Calculated properties

crystal  space group  system  theory  remark  result
Co<sub>7</sub>Ag<sub>5</sub>Cu<sub>2</sub>  P3m1  -  optB86b-vdW  -  N(E) within ~0.4 eV of E<sub>F</sub> 0.789 states/eV per atom; spin polarization near E<sub>F</sub> -58.74 %; maximum spin magnetic moment on a single atom 1.735 μ_B
Ba<sub>2</sub>Au<sub>3</sub>InGa<sub>4</sub>  P-4m2  neutral Ga-on-Au antisite defect (5-fold site), cell size N<sub>atoms</sub> = 30  LDA  -  N(E) within ~0.4 eV of E<sub>F</sub> 0.473 states/eV per atom
WFe4Al  F-43m  -  PBEsol  -  N(E) within ~0.4 eV of E<sub>F</sub> 1.013 states/eV per atom; spin polarization near E<sub>F</sub> -11.47 %; maximum spin magnetic moment on a single atom 1.533 μ_B
Ca2Al3Si4  P21  neutral Al vacancy (7-fold site), 36-atom cell  r2SCAN  -  N(E) within ~0.4 eV of E<sub>F</sub> 0.316 states/eV per atom
Sr<sub>2</sub>FeNbO<sub>6</sub>  Fm-3m  -  WC  not the ground state; doubtful: the run may have ended in a false, metastable or unconverged electronic or spin state  N(E) within ~0.4 eV of E<sub>F</sub> 0.436 states/eV per atom; spin polarization near E<sub>F</sub> -45.75 %; maximum spin magnetic moment on a single atom 1.355 μ_B
Cr<sub>4</sub>AgZnS<sub>8</sub>  F-43m  substitutional vanadium on the Cr site, dopant: V, 12.5%  mBEEF  -  N(E) within ~0.4 eV of E<sub>F</sub> 0.255 states/eV per atom; spin polarization near E<sub>F</sub> 71.28 %; net spin magnetic moment per cell 21.04 μ_B; maximum spin magnetic moment on a single atom 3.033 μ_B
AuCuSn2  P1  -  vdW-DF2  -  N(E) within ~0.4 eV of E<sub>F</sub> 0.369 states/eV per atom
VTiCN  R3m  substitutional P on the N site (next to 6 Ti), sublattice concentration 1/8  r2SCAN  -  N(E) within ~0.4 eV of E<sub>F</sub> 0.490 states/eV per atom
Au<sub>6</sub>In<sub>5</sub>Bi  R32  -  TM  -  N(E) within ~0.4 eV of E<sub>F</sub> 0.370 states/eV per atom
In<sub>2</sub>Ge<sub>2</sub>Te<sub>7</sub>  Fd-3m  -  LDA  -  N(E) within ~0.4 eV of E<sub>F</sub> 0.867 states/eV per atom
CoGe2  Cmce  +1.8% shear strain between [001] and [100]  r2SCAN+rVV10  -  N(E) within ~0.4 eV of E<sub>F</sub> 0.383 states/eV per atom; elastic strain energy 1.061 meV atom⁻¹; σ<sub>shear</sub> 1.357 GPa